Calculated properties

formula, symmetry, functional, result
NaC4N3, R-3c, r2SCAN, unit cell volume (hexagonal axes) 670.6 Å³; number of formula units Z 6; volume per atom 13.97 Å³
Mg4 Ni1 O5, "Fdd2, #43", r2SCAN+U, unit cell volume 3034 Å³; number of formula units Z 32
Al1 Cl5 Cs2 Cu1 F1, "P1̄, #2", HSE06, unit cell volume 745.0 Å³; number of atoms in the cell 20; volume per atom 37.25 Å³
Bi1 La1 O1 S1 Se1, "P4/nmm, #129", vdW-DF3-opt2, unit cell volume 238.1 Å³; number of formula units Z 2
Te5O4F22, I41/a, r2SCAN+rVV10, unit cell volume 1741 Å³; number of atoms in the cell 124
C3 Si1 Sn6, "R3m, #160", vdW-DF2, unit cell volume (hexagonal axes) 734.0 Å³; number of formula units Z 3
Nb3 Ta2 Ti1, "R3̄m, #166", PBEsol, "unit cell volume (hexagonal axes, Z = 3) 318.1 Å³"
CaPtAl2, Cmcm, HSEsol, unit cell volume 312.3 Å³; number of atoms in the cell 16